Simulation summary

PrOs2B2 [Fddd]; r²SCAN; percent change of axes for 1 percent of volume (a) 0.25; percent change of axes for 1 percent of volume (b) 0.31; percent change of axes for 1 percent of volume (c) 0.43
HP-Bi2O3; r²SCAN; percent change of axes for 1 percent of volume (a) 0.33; percent change of axes for 1 percent of volume (c) 0.34
Rh2TeO6 [P42/mnm]; r²SCAN; percent change of axes for 1 percent of volume (a) 0.39; percent change of axes for 1 percent of volume (c) 0.21
Ca2Ga2O5 [Ima2]; r²SCAN; percent change of axes for 1 percent of volume (a) 0.34; percent change of axes for 1 percent of volume (b) 0.29; percent change of axes for 1 percent of volume (c) 0.36